1. Zn2CdSn3O6 (Cm): SevenNet-l3i5+D3(BJ) (machine-learned potential) volume of the unit cell (24 atoms) 413.0 Å³, volume per atom 17.21 Å³
2. Pb5C3Ge2 (P3m1): PET-MAD-S 1.6 (machine-learned potential) volume of the unit cell (10 atoms) 238.8 Å³